| formula | space group | method | result |
|---|---|---|---|
| Au1 Pt1 W1 | No. 129 | DFT-r2SCAN | mean Bader charge (W) 0.56 e; mean Bader charge (Pt) -0.52 e; mean Bader charge (Au) -0.04 e |
| Mg2VGa3 | Cmcm | DFT-r2SCAN | mean Bader charge (Mg) 1.54 e; mean Bader charge (V) 0.28 e; mean Bader charge (Ga) -1.12 e |
| Li1 O6 Sb1 Tl2 | No. 146 | DFT-r2SCAN | mean Bader charge (Li) 0.92 e; mean Bader charge (Tl) 1.63 e; mean Bader charge (Sb) 3.00 e; mean Bader charge (O) -1.20 e |
| Ag2 Mg6 Pt1 | No. 164 | DFT-r2SCAN | mean Bader charge (Mg) 1.39 e; mean Bader charge (Pt) -2.73 e; mean Bader charge (Ag) -2.79 e |
| Ge1 Ir2 La5 | No. 140 | DFT-r2SCAN | mean Bader charge (La) 1.17 e; mean Bader charge (Ir) -1.98 e; mean Bader charge (Ge) -1.92 e |
| Ge2 Nd1 Rh2 | No. 139 | DFT-r2SCAN | mean Bader charge (Nd) 1.61 e; mean Bader charge (Rh) -0.65 e; mean Bader charge (Ge) -0.15 e |
| Cr3 Fe1 Ti2 | No. 166 | DFT-r2SCAN | mean Bader charge (Ti) 1.27 e; mean Bader charge (Cr) -0.48 e; mean Bader charge (Fe) -1.09 e |
| perovskite zinc metagermanate | No. 62 | DFT-r2SCAN | mean Bader charge (Zn) 1.38 e; mean Bader charge (Ge) 2.56 e; mean Bader charge (O) -1.31 e |
| Ni2 O7 Sn2 Sr1 | No. 139 | r2SCAN+U | mean Bader charge (Sr) 1.66 e; mean Bader charge (Ni) 1.30 e; mean Bader charge (Sn) 2.61 e; mean Bader charge (O) -1.35 e |
| C2 Ga1 Hf4 Te1 | No. 187 | DFT-r2SCAN | mean Bader charge (Hf) 1.70 e; mean Bader charge (Ga) -1.11 e; mean Bader charge (C) -2.28 e; mean Bader charge (Te) -1.15 e |
| As1 Br6 Cd1 K1 | No. 149 | r2SCAN+rVV10 | mean Bader charge (K) 0.85 e; mean Bader charge (Cd) 1.10 e; mean Bader charge (As) 1.08 e; mean Bader charge (Br) -0.51 e |
| Ac3RuO6(BO3) | P63 | DFT-r2SCAN | mean Bader charge (Ac) 2.35 e; mean Bader charge (Ru) 2.22 e; mean Bader charge (B) 2.39 e; mean Bader charge (O) -1.30 e |
| SrCrIrO6 | P312 | DFT-r2SCAN | mean Bader charge (Sr) 1.71 e; mean Bader charge (Cr) 2.08 e; mean Bader charge (Ir) 2.22 e; mean Bader charge (O) -1.00 e |
| Ba1 Ca2 O8 V2 | No. 166 | DFT-r2SCAN | mean Bader charge (Ba) 1.62 e; mean Bader charge (Ca) 1.66 e; mean Bader charge (V) 2.23 e; mean Bader charge (O) -1.17 e |
| Cl2 H2 I1 | No. 15 | r2SCAN+rVV10 | mean Bader charge (H) 0.36 e; mean Bader charge (I) 0.02 e; mean Bader charge (Cl) -0.37 e |
| CsK4Cl5 | Immm | r2SCAN+rVV10 | mean Bader charge (Cs) 0.84 e; mean Bader charge (K) 0.86 e; mean Bader charge (Cl) -0.85 e |
| C40H26Br2 | No. 5 | r2SCAN+rVV10 | mean Bader charge (C) -0.03 e; mean Bader charge (H) 0.06 e; mean Bader charge (Br) -0.09 e |
| kurnakovite (MgB3O3(OH)5·5H2O) | - | r2SCAN+rVV10 | mean Bader charge (Mg) 1.78 e; mean Bader charge (H) 0.63 e; mean Bader charge (B) 2.43 e; mean Bader charge (O) -1.43 e |
| Sr3Zn2 | Immm | DFT-r2SCAN | mean Bader charge (Sr) 1.12 e; mean Bader charge (Zn) -1.68 e |
| In1 S4 Sc1 Zn1 | No. 74 | DFT-r2SCAN | mean Bader charge (Zn) 1.02 e; mean Bader charge (Sc) 1.90 e; mean Bader charge (In) 1.47 e; mean Bader charge (S) -1.10 e |
| C8H14CdCl2N6O2 | P-1 | r2SCAN+rVV10 | mean Bader charge (Cd) 1.20 e; mean Bader charge (C) 0.97 e; mean Bader charge (O) -1.27 e; mean Bader charge (N) -1.31 e; mean Bader charge (H) 0.20 e; mean Bader charge (Cl) -0.69 e |
| Fe2 Pd9 Ti1 | No. 123 | DFT-r2SCAN | mean Bader charge (Ti) 1.60 e; mean Bader charge (Fe) 0.84 e; mean Bader charge (Pd) -0.36 e |
| Bi2 In3 Sn1 | No. 15 | r2SCAN+rVV10 | mean Bader charge (In) 0.16 e; mean Bader charge (Sn) -0.08 e; mean Bader charge (Bi) -0.20 e |
| ordered Sc3In0.75Ga0.25 | No. 123 | DFT-r2SCAN | mean Bader charge (Sc) 0.86 e; mean Bader charge (In) -2.43 e; mean Bader charge (Ga) -2.39 e |